- NbNiTe5(010) in #63, Te-terminated, with 4 Te beneath: r2SCAN+rVV10 work function 4.9 eV
- TiTa3 in P4/nmm: r2SCAN meta-GGA theoretical band gap 0.0 eV
- GaInB3As5 in #8: AM05 (remark: doubtful: it includes the strain energy of another functional's geometry) formation energy 0.1 eV/atom
- TiCo7 in #187: BLYP (remark: doubtful) density of states within about 0.2 eV of the Fermi level 1.147 states/eV per atom, spin polarisation near the Fermi level -52.56 %, largest spin moment on one atom 1.359 μB
- Sn2GeSe3 in #71: HSE06 hybrid DFT theoretical band gap 0.0 eV
- In2GaP3 in Pmm2, neutral In vacancy (site 1 of 3), 24-atom cell: r2SCAN meta-GGA (remark: doubtful: the moment doesn't fit the electron count, so bands are partly filled on this k-mesh) net spin moment of the cell 1.331 μB, largest spin moment on one atom 0.187 μB
- AuBi2As in #160, Bi-site Sn (site 1 of 2), doped with 7.14% tin: r2SCAN+SOC density of states within about 0.4 eV of the Fermi level 0.425 states/eV per atom
- stibnite-type BiSbSe3, Sb-site Ni: r2SCAN+rVV10 with HSE06 band edges zero phonon line (electron capture at charge 0) 1.03 eV, relaxation energy (electron capture at charge 0) 0.43 eV, mean phonon energy (electron capture at charge 0) 16 meV, lower bound on the Huang Rhys factor (electron capture at charge 0) 26.9, classical barrier to nonradiative capture (electron capture at charge 0) 0.20 eV, emission peak if radiative (electron capture at charge 0) 0.59 eV
- BaAg2SiSeS3 in P1: r2SCAN meta-GGA highest phonon frequency 534 cm-1, highest longitudinal phonon frequency at gamma 534 cm-1, mean phonon frequency 180 cm-1, Debye temperature of the mean phonon frequency 346 K, widest phonon gap 98 cm-1, zero point energy 33.6 meV/atom
- BaCu2BSe4 in #121: r2SCAN meta-GGA (remark: metallic, and in good metals electrons carry most of the heat) bulk over shear modulus 2.61, longitudinal sound speed 4.05 km/s, transverse sound speed 2.04 km/s, mean sound speed 2.29 km/s, Debye temperature 245 K, minimum lattice thermal conductivity 0.58 W/(m K)
- MgSc3N in #1, neutral Sc vacancy (site 1 of 6), pure-element reservoirs, 30-atom supercell: DFT (PBEsol) formation energy 3.2 eV
- KCuS in #187: r2SCAN meta-GGA lowest optical phonon at the zone centre (negative if imaginary) 115.7 cm⁻¹, lattice thermal conductivity across the c axis at 300 K 5.239 W/(m K), lattice thermal conductivity along the c axis at 300 K 2.308 W/(m K)
- amorphous Hf0.6Nb0.4O2.2–SiGe3 interface: r2SCAN meta-GGA (remark: a learned potential made the glass; this method failed its lab check) insulator density 6.234 g/cm³, insulator's optical permittivity 3.920
- Fr2LuAgBr6 in Fm-3m: r2SCAN+rVV10 mean Bader charge (Fr) 0.87 e, mean Bader charge (Ag) 0.57 e, mean Bader charge (Lu) 2.02 e, mean Bader charge (Br) -0.72 e
- MgCu2Zn9 in I41/amd: r2SCAN meta-GGA formation energy 0.0 eV/atom
- Sc2Hf3TiN6 in #12: r2SCAN meta-GGA theoretical band gap with spin-orbit coupling 0.00 eV